At the r2SCAN+rVV10 with HSE06 band edges level, R-3m YOF(01-12) on I41/amd TiO2(101), fit 2 shows a valence offset (film less substrate) of -0.243 eV and a conduction offset (film less substrate) of 2.82 eV.
At the PBEsol level, antiperovskite Sr3SnO (space group #221) shows a bulk modulus of 49 GPa.
At the MACE-MPA-0 (machine-learned potential) level, Ba2LaZrO6 (space group C2/m) shows a lowest optical phonon at the zone centre (negative if imaginary) of 46.35 cm⁻¹.
According to HSE06, a double perovskite Ba2YMoO6(110) slab (11.8 Å film) has a work function of 2.85 eV.
According to dielectric-dependent PBE0, a Ta0.8Hf0.2O2.06N0.23/4H-SiC stack (remark: a learned potential made the glass) has a calculated insulator gap of 5.062 eV.
At the r2SCAN level, ZrZn4 (space group Fm-3m) shows a colour CIELAB (L*) of 78, a colour CIELAB (a*) of 0.00, a colour CIELAB (b*) of 4 and a colour CIELAB (C*) of 4.
According to HSE06, GaAlSb2 (space group R3m) (at 4 GPa) has a calculated band gap of 1.29 eV.
According to r2SCAN, LaIr2Si2 (space group #139) has a highest mode slope of 4.2 cm-1/GPa, a highest mode Gruneisen parameter of 1.51, a least Gruneisen parameter of modes from 50 cm-1 of 0.8 and a bulk modulus of 149 GPa.
At the r2SCAN+rVV10 level, C4H12BrP (space group #186) shows a hole mass (in the ab plane) of 44 m_e and a hole mass (along c) of 10 m_e.
At the r2SCAN + spin-orbit coupling level, holes in the valence band of Sr3ZnO4 (space group #65) shows a highest power factor over relaxation time (300 K) of 33 ×10¹⁰ W/(m K² s), a highest power factor over relaxation time (600 K) of 61 ×10¹⁰ W/(m K² s) and a highest power factor over relaxation time (900 K) of 71 ×10¹⁰ W/(m K² s).
At the r2SCAN+rVV10 level, C18H38N4O7 (space group #5) shows a hole mass (along c) of 3.9 m_e and a hole mass (along b) of 22 m_e.
At the HSE06 level, Ir5Ni (space group #123) (+1% biaxial strain in the (110) plane) shows a volume of 13.6 Å³ per atom.
At the r2SCAN+U level, RaFeTeO6 (space group #149) shows an energy above hull of 12 meV/atom, a density of 6.01 g/cm³ and a formation energy with spin-orbit coupling of -1.784 eV/atom.
According to r2SCAN+rVV10, ordered FeTe0.25Se0.75 (space group #38) (at 300 K) has a median speed (heat carriers along the worst direction) of 1.2 km/s and a median lifetime (heat carriers along the worst direction) of 62 ps.
At the r2SCAN with HSE06 band edges level, MoSi2 on Si(110), with segregated Te (remark: this method failed its lab check) shows an electron barrier of 0.27 eV and a hole barrier of 0.85 eV.
At the r2SCAN level, a UCu4Al8(110) slab (space group #139) (terminated by half a plane of Cu, with 2 Al beneath) shows a surface energy of 1.52 J/m².